Compound  Symmetry  Theory  Remark  Result
cubic Fe3Al  Fm-3m, cubic  WC  -  magnetic moment per formula unit 5.92 μB
Li4EuN2  I41/amd  r2SCAN meta-GGA  -  total spin moment 7.0 μB/formula unit
monoclinic ScP5  P21/m, monoclinic  r2SCAN meta-GGA  -  magnetic moment 0.00 μB per formula unit
orthorhombic Lu3CrPbO8  Cmcm, orthorhombic  PBE+U  another spin order may be lower  total magnetic moment 1.00 μB per formula unit
Pu4BiSb3  Pm-3m  rVV10  another spin order may be lower  net moment 20.17 μB/formula unit
cubic TcAl12  Im-3, cubic  r2SCAN meta-GGA  -  M_tot 0.00 μB per formula unit
orthorhombic Cr4TiMoN6  Pmmn, orthorhombic  r2SCAN meta-GGA  -  magnetic moment 0.00 μB/formula unit
orthorhombic Sr7TiN6  Pbcn, orthorhombic  r2SCAN meta-GGA  -  M_tot 0.00 μB per formula unit